First-principles data

r2SCAN+rVV10 run on amorphous Sb46S54 (remark: a learned potential made the glass) finished: harmonic heat capacity (100 K) = 0.219 J/(g K), harmonic heat capacity (150 K) = 0.268 J/(g K), harmonic heat capacity (200 K) = 0.294 J/(g K), harmonic heat capacity (250 K) = 0.309 J/(g K), harmonic heat capacity (300 K) = 0.318 J/(g K), harmonic heat capacity (400 K) = 0.327 J/(g K)
r2SCAN+rVV10 run on amorphous Si77N18B5 at 2.387 g/cm³ (remark: a learned potential made the glass; this method failed its lab check; its conductivities tend to be low) finished: Allen-Feldman thermal conductivity (600 K) = 0.848 W/(m K)